{"formula": "B2 Cd2 O5", "sg": "P-1, #2", "xc": "DFT-r2SCAN", "electron effective mass for density of states calculations [mₑ]": 0.44, "electron effective mass in the lightest direction [mₑ]": 0.42, "m*_e along the heaviest axis [mₑ]": 0.48, "vertical energy gap from the conduction band edge to the next band up [eV]": 2.24, "valence-band DOS effective mass [mₑ]": 10.33, "lowest hole effective mass in any crystal direction [mₑ]": 2.69}